Task: estimate the r²SCAN result for Am2Zr7O16 (R-3).
Answer: Zr–O nearest-neighbor distance 2.05 Å and Am–O nearest-neighbor distance 2.52 Å

Q: What does r²SCAN give for the 193Ir Mössbauer spectrum of CoGa2IrO8 (Cmmm)?
A: The Ir Mössbauer shift δ (w.r.t. Ir metal) is 0.75 mm/s.

Task: estimate the r²SCAN result for Ba3BiTe2O9 (P-3m1).
Answer: lightness in the CIE L*a*b* color space 46, CIE a* 0.00, CIE b* -9 and C* value in CIELAB color space 9

Q: What does r²SCAN give for ZrCu4Zn4 (I4/mmm)?
A: The unscreened Drude ħω_p is 5.51 eV, the minimum unscreened plasma energy over polarizations is 4.27 eV, the lowest bulk plasmon energy is 13.84 eV, the negative of the ratio of the real to the imaginary part of the permittivity at 633 nm is 0.18, the fraction of incident sunlight absorbed by an opaque specimen is 35 % and the fraction of daylight transmitted by a 10-nm-thick film is 20 %.

Task: estimate the PET-MAD-S 1.6 (machine-learned potential) result for Ca3SnF2 (Cmcm).
Answer: lowest optical-branch frequency at the BZ center (negative for an imaginary mode) 55.52 cm⁻¹

Task: estimate the r²SCAN with HSE06 band edges result for the Ca_i defect in scheelite-type calcium wolframate (in the growth limit that most favours this defect) (remark: further charges may be stable).
Answer: formation energy E_f of the defect with charge +2 for a Fermi level at the top of the valence band -3.39 eV, formation energy E_f of the defect with charge +1 for a Fermi level at the top of the valence band 0.48 eV and formation energy E_f of the defect with charge 0 for a Fermi level at the top of the valence band 5.03 eV

Task: estimate the r²SCAN result for RbSmP4O12 (C2/c) (at 600 K).
Answer: frequency at 50% cumulative lattice thermal conductivity for 100 nm grains 56 cm⁻¹ and frequency at 90% cumulative lattice thermal conductivity for 100 nm grains 579 cm⁻¹

Task: estimate the r²SCAN with HSE06 band edges result for B on C's site in SiC (P63mc) (site 2a at 0 0 0.17).
Answer: spectral width of the emission at T = 300 K (e⁻ capture, initial q = 0) 0.45 eV